rock-salt ZrN was studied in PBEsol, where its cell volume (8 atoms) equals 93.83 Å³ and its volume per atom equals 11.73 Å³.
BeHfO3 (space group Pnma) was studied in r²SCAN, where its cell volume equals 173.4 Å³, its number of formula units Z equals 4 and its volume per atom equals 8.670 Å³.
Within r²SCAN, KCr2F7 (space group Cmmm) (remark: not the ground state) is found to have a cell volume of 256.3 Å³ and a number of atoms in the cell of 20.
Cu3Zn2 (space group Fdd2) was studied in r²SCAN, where its cell volume (40 atoms) equals 491.6 Å³ and its volume per atom equals 12.29 Å³.